Calculated properties

With r²SCAN+U+rVV10, we obtain for SnMn2CdCl8 in #10 an abs(m_spin) on Mn (SOC) of 4.50 μB.
With r²SCAN+U, we obtain for WBa2K3O6 in #2 an abs(m_spin) on W (SOC) of 0.43 μB and a net spin moment μ_S from a spin-orbit calculation of 0.97 μB per formula unit.
Calculations on KCuPuSe2S in P21/m with r²SCAN+rVV10 yield an abs(m_spin) on Pu (SOC) of 4.09 μB.
Calculations on FeNb14Ta in #123 with r2SCAN yield an abs(m_spin) on Fe (SOC) of 2.39 μB and a net spin moment μ_S from a spin-orbit calculation of 0.98 μB per formula unit.
Calculations on Pt6RhNi2 in #12 with r2SCAN yield an abs(m_spin) on Ni (SOC) of 1.20 μB, an abs(m_spin) on Rh (SOC) of 0.60 μB and an abs(m_spin) on Pt (SOC) of 0.18 μB.
With r²SCAN+U+rVV10, we obtain for Tl2CuSe2O6 in #12 an abs(m_spin) on Cu (SOC) of 0.66 μB.
Calculations on Am2CuKSe4 in #63 with r²SCAN+rVV10 yield an abs(m_spin) on Cu (SOC) of 0.13 μB, an abs(m_spin) on Am (SOC) of 5.82 μB and a net spin moment μ_S from a spin-orbit calculation of 11.72 μB per formula unit.
With r2SCAN, we obtain for IrEuSi3 in #107 an abs(m_spin) on Eu (SOC) of 6.62 μB.